First-principles data

According to r2SCAN, orthorhombic Sc₂Cu₄Ga₃ in #64 has a cell volume of 545.8 Å³ and a number of atoms in the cell of 36.

At the r2SCAN level, WNiPd in Pmmn shows a cell volume of 162.1 Å³ and a number of formula units Z of 4.

According to r²SCAN+D3(BJ), 1T-NbTe2 in P-3m1 has a cell volume (Z = 1) of 80.81 Å³.

At the PBEsol level, monoclinic GaAl₄BP₆ in #8 shows a cell volume of 450.5 Å³ and a number of atoms in the cell of 24.

According to PET-OMat-S+D3(BJ) (machine-learned potential), triclinic AuN₂Se in #2 (remark: doubtful: it relaxed to a cell whose proportions differ from the given one's by over 8%) has a cell volume of 190.7 Å³ and a number of atoms in the cell of 8.

At the r2SCAN level, monoclinic Lu₄MnS₇ in #12 shows a cell volume (24 atoms) of 507.1 Å³.

According to PBEsol, ZrPtPd2 in P4/mmm has a cell volume (Z = 1) of 62.87 Å³ and a volume per atom of 15.72 Å³.

At the r2SCAN level, powellite (calcium molybdate) shows a cell volume (24 atoms) of 310.9 Å³.

According to PET-OMat-S (machine-learned potential), monoclinic IrNiCu₃Al₅ in #8 has a cell volume (20 atoms) of 280.7 Å³.

At the PBE level, orthorhombic Nd₃FeP₂ in #62 shows a cell volume of 535.7 Å³ and a number of atoms in the cell of 24.

At the PBE level, orthorhombic Al₂GaAs₃ in #44 shows a cell volume (12 atoms) of 284.7 Å³.

At the PET-OMat-S (machine-learned potential) level, orthorhombic PdCuCoSn in #25 shows a cell volume of 117.9 Å³ and a number of formula units Z of 2.

According to SOGGA, cubic NaSrAs in #216 has a cell volume of 362.7 Å³ and a number of formula units Z of 4.

According to PBEsol, MgCd2ZnS4 in P3m1 has a cell volume (8 atoms) of 182.7 Å³.

According to PET-OMat-S (machine-learned potential), rhombohedral Mg₄SnS₄Te in #160 has a cell volume (hexagonal axes, 30 atoms) of 623.9 Å³.

According to r²SCAN+U, monoclinic Li₇VF₉ in #8 has a cell volume (34 atoms) of 307.4 Å³ and a volume per atom of 9.040 Å³.